First-principles data

According to PBEsol+DMFT, CoRuHfP$_2$ (space group I$\bar{4}$m2) has an electronic heat capacity coefficient of 5.860 mJ/(mol K²).
At the PBEsol+DMFT level, the (110) face of Fe$_2$CsSe$_3$ (space group Cmcm) (7.4 Å slab) shows an electronic heat capacity coefficient of 22.224 mJ/(mol K²).
According to PBEsol+DMFT, WMoV$_2$S$_8$ (space group Pmm2) has an electronic heat capacity coefficient of 15.64 mJ/(mol K²).
According to PBEsol+DMFT, PtMo$_2$VS$_8$ (space group P2/m) has an electronic heat capacity coefficient of 36.65 mJ/(mol K²).
At the PBEsol+DMFT level, L12 Pd$_3$V shows an electronic heat capacity coefficient of 74.08 mJ/(mol K²).
At the PBEsol+DMFT level, Co$_2$B (dicobalt boride) (space group Pnma) shows an electronic heat capacity coefficient of 18.291 mJ/(mol K²). In the lab, Co2B (I4/mcm) shows a Sommerfeld coefficient of 13.401 mJ/(mol K²).
According to PBEsol+DMFT, RuPbO$_3$ (space group Pnma) has an electronic heat capacity coefficient of 23.480 mJ/(mol K²).
At the PBEsol+DMFT level, HfVSe3Te (space group Pm) shows an electronic heat capacity coefficient of 41.718 mJ/(mol K²).
According to PBEsol+DMFT, BaMoSe3 (space group P63/mmc) has an electronic heat capacity coefficient of 56.30 mJ/(mol K²).
At the PBEsol+DMFT level, a (001) thin film of CrP$_4$ (chromium tetraphosphide) (ca. 11 Å thick, outermost phosphorus exchanged for antimony) shows an electronic heat capacity coefficient of 10.335 mJ/(mol K²).
According to PBEsol+DMFT, Al$_3$Pd$_5$ (space group Cmmm) has an electronic heat capacity coefficient of 6.152 mJ/(mol K²).
According to PBEsol+DMFT, RuCrZrMo (space group P4mm) has an electronic heat capacity coefficient of 4.832 mJ/(mol K²).